r²SCAN+rVV10 run on Rb4Hf3S14 (C2/c) finished: electron effective mass for density of states calculations = 5.6 mₑ, effective conduction band density of states (300 K) = 3.3e+20 per cm³, energy distance from the lowest conduction band to the next = 0.11 eV, mh = 1.3 mₑ, density of states effective mass of holes = 2.3 mₑ, 300 K effective density of valence-band states NV = 8.8e+19 per cm³
r²SCAN+U run on Cu3Fe2(SeO3)6 (P2_1/c) finished: electron effective mass for density of states calculations = 18 mₑ, effective conduction band density of states (300 K) = 1.9e+21 per cm³, ΔE to next CB (same spin) = 0.00 eV, mh = 16 mₑ, density of states effective mass of holes = 11 mₑ, 300 K effective density of valence-band states NV = 8.8e+20 per cm³